| Formula | Symmetry | Method | Remark | Total spin moment [μB/formula unit] |
|---|---|---|---|---|
| Y₄O₅ | Pbca, #61 | r²SCAN+rVV10 | - | 0.00 |
| cubic perovskite KMnF₃ | - | rev-vdW-DF2 | in its own antiferromagnetic order | 0.00 |
| TiMn₂Cd | P4/mmm, #123 | rSCAN | doubtful; another spin order may be lower | 4.05 |
| WCr4Ir | F-43m | r2SCAN | - | 0.00 |
| GaO | Imm2, #44 | r2SCAN | - | 0.00 |
| Fe5Ga3Ge2 | C2/m | r2SCAN | - | 0.00 |
| L10 TiRh | - | AM05 | - | 0.00 |
| Cs2NaGdHF5 | P3m1 | r2SCAN | the magnetic order is undecided | 7.0 |
| LiIrF₆ | R-3, #148 | rSCAN | other calculations of this phase find no net moment | 2.0 |
| Ag₂ZnGeS₄ | Pc, #7 | HSE06 | - | 0.00 |
| Th₂TiO₆ | Ccce, #68 | HSE06 | - | 0.00 |
| Zn₂Be₁₁S₁₂ | C2/c, #15 | r2SCAN | - | 0.00 |
| Mn2SbBi | P-6m2 | WC | - | 6.85 |
| MgHfN₂ | R-3m, #166 | r2SCAN | - | 0.00 |
| CaS | F-43m | r2SCAN | - | 0.00 |
| RbNaMn2P2 | P4mm | r²SCAN+rVV10 | - | 0.00 |
| BeAl₂O₄ | Fd-3m, #227 | PBE | - | 0.00 |
| Mn4FeRu3Ni4Ga4 | P-43m | r²SCAN+rVV10 | another spin order may be lower | 16.45 |
| HgSi₆O₁₂ | Cmc2₁, #36 | r2SCAN | - | 0.00 |
| Cu₈V₇MoO₃₂ | P1, #1 | r²SCAN+U+rVV10 | the magnetic order is undecided | 1.00 |
| K₂PbCl₆ | P-31m, #162 | r²SCAN+rVV10 | - | 0.00 |
| TiPt₈ | I4/mmm, #139 | r2SCAN | - | 0.00 |
| KBeBO₃ | P6₃/m, #176 | r²SCAN+rVV10 | - | 0.00 |
| LuPd2B2C | I4/mmm | r2SCAN | - | 0.00 |